| crystal | space group | system | theory | electron band mass [m_0] |
|---|---|---|---|---|
| magnesite (magnesium carbonate) | R-3c, No. 167 | -1.5% (0001) biaxial strain | GLLB-SC | 1.75 |